Simulation summary

With r2SCAN meta-GGA, we obtain for Hg$_{5}$O$_{4}$Br$_{2}$ (space group Ibam, #72) a conventional cell volume of 879.6 Å³ and a number of formula units Z of 4. With HSE06 hybrid DFT, we obtain for ferroelectric KH$_{2}$PO$_{4}$ a unit cell volume (64 atoms) of 795.6 Å³ and a volume per atom of 12.43 Å³. With HSE06+D3, we obtain for C$_{6}$H$_{10}$N$_{4}$O (space group P$\bar{1}$, #2) a conventional cell volume of 418.6 Å³, a number of atoms in the cell of 42 and a volume per atom of 9.967 Å³. Calculations on Al$_{2}$TaNbO$_{8}$ (space group Cm, #8) with SevenNet-l3i5 (machine-learned potential) yield a volume of the conventional unit cell (24 atoms) of 292.0 Å³. Calculations on AsP$_{3}$Se$_{6}$ (space group Cm, #8) with r2SCAN+D3(BJ) yield a volume of the conventional unit cell (Z = 2) of 458.0 Å³. With LAK, we obtain for cubic SrZrO$_{3}$ a volume of the unit cell (5 atoms) of 72.83 Å³. Calculations on Mn$_{3}$Sb$_{2}$ (space group R$\bar{3}$m, #166) with SevenNet-l3i5 (machine-learned potential) yield a cell volume (hexagonal axes, 30 atoms) of 462.7 Å³ and a volume per atom of 15.42 Å³. With r2SCAN+rVV10, we obtain for TlScTe2 (space group P63/mmc) a cell volume (Z = 2) of 248.7 Å³. Calculations on Mg$_{6}$SnSb (space group Amm2, #38) with GGA-PBEsol yield a unit-cell volume (16 atoms) of 367.5 Å³. Calculations on RbCaAs (space group P4/nmm, #129) with GGA-PBEsol yield a cell volume V of 204.6 Å³ and a number of formula units Z of 2. With GAM, we obtain for Ti$_{2}$AlO (space group P6$_{3}$/mmc, #194) a cell volume of 103.6 Å³ and a number of atoms in the cell of 8. Calculations on perovskite KTaO$_{3}$ with r2SCAN meta-GGA yield a unit cell volume (Z = 1) of 63.55 Å³. With rVV10, we obtain for NbZr$_{2}$Te$_{3}$SSe$_{2}$ (space group Cm, #8) a cell volume V (18 atoms) of 490.3 Å³. With r2SCAN meta-GGA, we obtain for CuCd$_{2}$GaTe$_{4}$ (space group I$\bar{4}$2m, #121) a unit-cell volume (16 atoms) of 497.8 Å³. With r2SCAN+rVV10, we obtain for Sc$_{2}$Ga$_{3}$N$_{5}$ (space group Imm2, #44) a cell volume V of 249.2 Å³ and a number of formula units Z of 2. Calculations on CdHg5Te6 (space group P31m) with PET-OMAD-S (machine-learned potential) yield a unit-cell volume of 414.7 Å³ and a number of atoms in the cell of 12. With r2SCAN meta-GGA, we obtain for thortveitite-type Sc$_{2}$Ge$_{2}$O$_{7}$ a cell volume (22 atoms) of 274.3 Å³ and a volume per atom of 12.47 Å³. With r2SCAN meta-GGA, we obtain for Na$_{2}$HfWO$_{6}$ (space group R$\bar{3}$, #148) a cell volume V (hexagonal axes) of 359.1 Å³ and a number of atoms in the cell of 30. With GGA-PBEsol, we obtain for YAgTe$_{2}$ (space group P2/m, #10) a unit cell volume of 238.3 Å³, a number of atoms in the cell of 8 and a volume per atom of 29.79 Å³. Calculations on Rb$_{2}$VPAs (space group Immm, #71) with SevenNet-0 (machine-learned potential) yield a volume of the conventional unit cell (Z = 2) of 270.5 Å³. With r2SCAN+rVV10, we obtain for CsCu3O2 (space group P-3m1) a unit cell volume of 120.9 Å³, a number of formula units Z of 1 and a volume per atom of 20.15 Å³. With optB88-vdW, we obtain for cubic FeV$_{2}$O$_{4}$ a volume of the conventional unit cell of 590.2 Å³ and a number of atoms in the cell of 56. Calculations on Mg$_{2}$CdZn$_{3}$O$_{6}$ (space group C2, #5) with GGA-PBE yield a conventional cell volume of 310.2 Å³ and a number of atoms in the cell of 24. Calculations on MnBeGeSiAs4 (space group I-4) with SevenNet-0 (machine-learned potential) yield a cell volume (16 atoms) of 329.4 Å³. With GGA-PBE, we obtain for Lu$_{2}$YFe (space group Pnma, #62) a volume of the unit cell of 386.6 Å³ and a number of atoms in the cell of 16. With mBEEF, we obtain for Cs$_{2}$GeBr$_{3}$Cl$_{2}$I (space group Cm, #8) a volume of the conventional unit cell of 681.7 Å³, a number of formula units Z of 2 and a volume per atom of 37.87 Å³. With GGA-PBEsol, we obtain for ordered Hg$_{0.5}$Zn$_{0.5}$Te (space group P$\bar{4}$m2, #115) a volume of the unit cell (4 atoms) of 123.9 Å³ and a volume per atom of 30.98 Å³. With PET-MAD-S 1.6+D3(BJ) (machine-learned potential), we obtain for LiBiWO$_{6}$ (space group Imma, #74) a conventional cell volume (36 atoms) of 565.4 Å³. With SevenNet-l3i5 (machine-learned potential), we obtain for TaNiGa (space group F$\bar{4}$3m, #216) a cell volume V of 187.8 Å³ and a number of formula units Z of 4. Calculations on Ca$_{2}$AuAg (space group Fm$\bar{3}$m, #225) with PET-OMAD-S (machine-learned potential) yield a unit-cell volume (Z = 4) of 372.9 Å³. With r2SCAN meta-GGA, we obtain for LaGdF$_{6}$ (space group P$\bar{6}$m2, #187) a cell volume V of 103.5 Å³ and a number of formula units Z of 1. Calculations on Hf$_{2}$Si (space group I4/mcm, #140) with HSE06 hybrid DFT yield a unit cell volume (Z = 4) of 224.1 Å³ and a volume per atom of 18.68 Å³.